Calculated properties

AM05 predicts that SnSi4CGe4 (I-4m2) (+4.5% shear strain between [110] and [001]) has a D(E) averaged from about 0.2 eV below to about 0.2 eV above EF of 0.163 states/eV per atom. r2SCAN + spin-orbit coupling predicts that Co1 La1 Mg2 (Cmcm) has a local orbital moment on Co for spin quantisation along the a axis of 0.071 μ_B.